DFT results

- TiSbP₃ in Pm: DFT-HSE06 unit cell volume 92.79 Å³, number of formula units Z 1
- chalcopyrite AlGaP₂: mBEEF unit cell volume 326.9 Å³, number of formula units Z 4
- AlLi₃P₂ in Ibam: r²SCAN+SOC unit cell volume 392.7 Å³, number of formula units Z 4
- CdAu₂SiSe₄ in I-42m: HSEsol conventional cell volume 391.5 Å³, number of atoms in the cell 16
- IrMo₂TiO₈ in P2/m: MACE-MPA-0 (machine-learned potential) cell volume V 139.0 Å³, number of formula units Z 1, volume per atom 11.59 Å³
- SnGe2SiO8 in Immm: DFT-HSE06 unit-cell volume 230.2 Å³, number of formula units Z 2
- Ba2DySbO6 in Fm-3m: DFT-PBEsol volume of the unit cell (40 atoms) 595.8 Å³, volume per atom 14.89 Å³
- SnPt₈Ba₃ in R3m: DFT-r2SCAN volume of the conventional unit cell (hexagonal axes) 747.0 Å³, number of atoms in the cell 36, volume per atom 20.75 Å³
- NbW3 in Pm-3m: DFT-PBE unit cell volume (Z = 1) 67.65 Å³
- Y5Ag2Ga2 in Cmce: DFT-r2SCAN unit cell volume 915.8 Å³, number of atoms in the cell 36, volume per atom 25.44 Å³
- KH₂PO₃S in Cm: DFT-PBEsol unit-cell volume 226.2 Å³, number of formula units Z 2, volume per atom 14.14 Å³
- AlCuTi₂ in P4/mmm: DFT-PBE unit cell volume 60.95 Å³, number of formula units Z 1
- Mo₂Cr₄Ti in R-3m: DFT-PBEsol cell volume (hexagonal axes) 272.1 Å³, number of formula units Z 3
- ZrMnO₃ in R3c: PET-OMat-S (machine-learned potential) conventional cell volume (hexagonal axes) 376.4 Å³, number of atoms in the cell 30
- Pd₄YMg in F-43m: DFT (LDA) unit cell volume 404.9 Å³, number of formula units Z 4
- Ta6MoFe in Pm-3: DFT-r2SCAN cell volume 137.0 Å³, number of formula units Z 1, volume per atom 17.12 Å³
- Al₂Co₅La in I4/mmm: PET-OMat-S (machine-learned potential) unit cell volume 215.2 Å³, number of atoms in the cell 16
- AlCa₂F₇ in Pnma: DFT-r2SCAN unit-cell volume 510.8 Å³, number of atoms in the cell 40
- V2Se3S in Pm: r²SCAN+rVV10 unit cell volume (6 atoms) 117.9 Å³
- Y₃BaF₁₁ in P-1: DFT-r2SCAN unit-cell volume 405.9 Å³, number of formula units Z 2, volume per atom 13.53 Å³
- MoO₃·H₂O in Cmc2₁: r²SCAN+rVV10 conventional cell volume 300.7 Å³, number of formula units Z 4
- NbTaN in P4/nmm: r²SCAN-L unit-cell volume 79.22 Å³, number of formula units Z 2
- ZnCdAs₄ in Pc: r²SCAN+rVV10 cell volume V 299.3 Å³, number of formula units Z 2, volume per atom 24.94 Å³
- Cu₂ScGdO₂Te₂ in P4mm: DFT-PBEsol unit cell volume (8 atoms) 138.6 Å³, volume per atom 17.33 Å³
- In₂AgLiTe₄ in I-4: vdW-DF-C09 cell volume V (16 atoms) 534.4 Å³
- TaOs₃Tl₄O₁₂ in C2: r²SCAN+rVV10 unit-cell volume 566.8 Å³, number of formula units Z 2
- Ir₂Ru₃Sc₆ in Immm: r²SCAN+SOC conventional cell volume 389.7 Å³, number of atoms in the cell 22
- SnCdK₂O₄ in I-4: DFT-r2SCAN cell volume V 288.3 Å³, number of formula units Z 2
- ZnAu₂Sc in P4/mmm: DFT-r2SCAN volume of the conventional unit cell (Z = 1) 69.76 Å³, volume per atom 17.44 Å³
- TiCa₂O₃F₂ in P4/nmm: SevenNet-l3i5 (machine-learned potential) cell volume V 209.9 Å³, number of atoms in the cell 16, volume per atom 13.12 Å³
- RhNi4 in I4/m: PET-OMat-S (machine-learned potential) conventional cell volume (Z = 2) 115.5 Å³
- Ag2TiSnO6 in P2/m: r²SCAN+rVV10 unit cell volume 120.6 Å³, number of atoms in the cell 10